First-principles data

r2SCAN meta-GGA run on Pd9 Sc1 Zr2 (P4/mmm, no. 123) finished: energy above hull (E_hull) = 0.0 meV atom⁻¹, cohesive energy = 5.23 eV atom⁻¹, total density of states (TDOS) at E_F = 0.11 per eV per atom, Sommerfeld constant without mass enhancement = 3.2 mJ/(mol K²), theoretical density = 10.34 g/cm3
r2SCAN meta-GGA run on In1 Ru5 Ta4 (P4/mmm, no. 123) finished: energy above hull (E_hull) = 60 meV atom⁻¹, cohesive energy = 6.94 eV atom⁻¹, total density of states (TDOS) at E_F = 0.75 per eV per atom, Sommerfeld constant without mass enhancement = 17.7 mJ/(mol K²), theoretical density = 14.03 g/cm3, DFT+SOC formation energy = -0.379 eV atom⁻¹